{"compound": "C14H14S2", "space_group": "P21/c", "method": "r2SCAN+rVV10", "unit cell volume (Z = 2) [Å³]": 579.6, "volume per atom [Å³]": 9.660}
{"compound": "InNi2Pd", "space_group": "P4/mmm, No. 123", "method": "DFT-r2SCAN", "unit cell volume (4 atoms) [Å³]": 55.57}
{"compound": "HfTeO4", "space_group": "Cmmm, No. 65", "method": "DFT-PBEsol", "unit cell volume (Z = 2) [Å³]": 159.6}
{"compound": "MnNi2GeO6", "space_group": "C2/m, No. 12", "method": "r2SCAN+rVV10", "unit cell volume [Å³]": 197.4, "number of formula units Z": 2, "volume per atom [Å³]": 9.870}